crystal, symmetry, measured, functional, result
YAgMo2O8, No. 2, -, r2SCAN meta-GGA, me* at 26° from [110] 1.1 m_e; me* at 20° from [1−11] 1.9 m_e; me* at 23° from [10−1] 7.5 m_e
FrFePO4·6H2O, Imm2, -, r²SCAN+U, effective mass of electrons along the crystallographic a axis 0.47 m_e; electron effective mass along c 0.47 m_e; effective electron mass in the b direction 0.48 m_e
CsPbYCl6, No. 149, -, r²SCAN+rVV10, conduction-band effective mass parallel to the ab plane 3.2 m_e; electron effective mass along c 3.6 m_e
C16H16FN3O4, No. 2, -, r²SCAN+rVV10, effective mass of electrons along the crystallographic a axis 2.7 m_e; electron effective mass at 11° from the normal to the ac plane 24 m_e
TlZnBr3, P1, -, r²SCAN+rVV10, effective mass of electrons at an angle of 14° to the crystallographic a axis 0.43 m_e; me* at 18° from [01−1] 0.62 m_e; me* at 10° from [011] 1.2 m_e
LiUN2, I41/amd, -, r2SCAN meta-GGA, conduction-band effective mass parallel to the ab plane 6.2 m_e; electron effective mass along c 5.5 m_e
VO2, No. 62, -, r²SCAN+U, effective mass of electrons along the crystallographic a axis 0.65 m_e; electron effective mass along c 2.8 m_e; effective electron mass in the b direction 5.7 m_e
C16H10, P21/c, -, r²SCAN+rVV10, effective mass of conduction electrons along a direction inclined 30° to the reciprocal lattice vector a* 0.63 m_e; effective electron mass in the b direction 2.7 m_e; me* at 8° from [10−1] 6.6 m_e
CaPrO(BO3), No. 62, -, r2SCAN meta-GGA, effective electron mass in the b direction 0.43 m_e; electron effective mass along c 0.73 m_e; effective mass of electrons along the crystallographic a axis 0.91 m_e
C16H13BrOS, Cc, -, r²SCAN+rVV10, electron effective mass along c 3.7 m_e; effective electron mass in the b direction 4.2 m_e
SiO2, R-3, "SiO2 (amorphous): electron mass = 0.5 m_e (film, tunnelling effective mass, thermally grown thin oxide, Fowler-Nordheim tunnelling)", r2SCAN meta-GGA, conduction-band effective mass parallel to the ab plane 0.61 m_e; electron effective mass along c 0.62 m_e
Ba2SrS3, No. 164, -, r²SCAN+rVV10, conduction-band effective mass parallel to the ab plane 0.44 m_e; electron effective mass along c 0.45 m_e
Rb7O2Cl3, I4/mmm, -, r²SCAN+rVV10, conduction-band effective mass parallel to the ab plane 0.45 m_e; electron effective mass along c 0.52 m_e
C4H4N6O2, No. 14, -, r²SCAN+rVV10, effective electron mass in the b direction 1.3 m_e; electron effective mass along c 3.1 m_e
K3HF2, Immm, -, r2SCAN meta-GGA, effective mass of electrons along the crystallographic a axis 0.70 m_e; effective electron mass in the b direction 1.2 m_e; electron effective mass along c 1.8 m_e
scheelite GdNbO4, -, -, r2SCAN meta-GGA, conduction-band effective mass parallel to the ab plane 2.6 m_e; electron effective mass along c 31 m_e
PbClF, Pnma, -, r2SCAN meta-GGA, effective electron mass in the b direction 0.52 m_e; effective mass of electrons along the crystallographic a axis 0.57 m_e; electron effective mass along c 1.6 m_e
BaTiSi2O7, No. 5, -, r2SCAN meta-GGA, me* at 11° from [101] 12 m_e; me* at 12° from [10−1] 22 m_e; effective electron mass in the b direction 49 m_e
Nd2Fe2O3Se2, I4/mmm, -, r2SCAN meta-GGA, conduction-band effective mass parallel to the ab plane 17 m_e
CaGeSiO5, No. 15, -, r2SCAN meta-GGA, electron effective mass at 16° from the c axis 0.43 m_e; effective electron mass in the b direction 0.50 m_e; effective mass of conduction electrons along a direction inclined 16° to the reciprocal lattice vector a* 0.54 m_e
CsRbAuSb, No. 11, -, r²SCAN+rVV10, effective electron mass in the b direction 0.35 m_e; effective mass of electrons at an angle of 6° to the crystallographic a axis 0.52 m_e; electron mass 6° off the ab-plane normal 1.0 m_e
MgGaAlO4, No. 74, -, r2SCAN meta-GGA, effective mass of electrons along the crystallographic a axis 0.32 m_e; electron effective mass along c 0.36 m_e; effective electron mass in the b direction 0.39 m_e
AgNi3(HPO4)2(PO4), No. 15, -, r²SCAN+U, effective mass of conduction electrons along a direction inclined 8° to the reciprocal lattice vector a* 12 m_e
Ba6Y2Fe4O15, No. 13, -, r²SCAN+U, effective mass of electrons along the crystallographic a axis 49 m_e
CaSeO3, Pnma, -, r2SCAN meta-GGA, effective electron mass in the b direction 1.5 m_e; effective mass of electrons along the crystallographic a axis 2.3 m_e; electron effective mass along c 2.4 m_e
Rb3La2AcTe6, No. 12, -, r²SCAN+rVV10, effective electron mass in the b direction 0.53 m_e; effective mass of electrons at an angle of 3° to the crystallographic a axis 0.54 m_e; electron mass 3° off the ab-plane normal 0.68 m_e
CoSb2O6, P-31m, -, r²SCAN+U, conduction-band effective mass parallel to the ab plane 0.29 m_e; electron effective mass along c 0.35 m_e
BaB2Se4, No. 66, -, r²SCAN+rVV10, electron effective mass along c 0.48 m_e; effective electron mass in the b direction 0.51 m_e; effective mass of electrons along the crystallographic a axis 0.65 m_e
Sr3Sc2O5Br2, No. 139, -, r²SCAN+rVV10, conduction-band effective mass parallel to the ab plane 0.56 m_e
Mn2GaCr3O8, No. 166, -, r²SCAN+U, conduction-band effective mass parallel to the ab plane 0.98 m_e; electron effective mass along c 1.1 m_e
Rb4PtP2, No. 166, -, r²SCAN+rVV10, conduction-band effective mass parallel to the ab plane 1.6 m_e; electron effective mass along c 2.0 m_e
KPbGaF6, No. 149, -, r2SCAN meta-GGA, conduction-band effective mass parallel to the ab plane 1.6 m_e; electron effective mass along c 0.77 m_e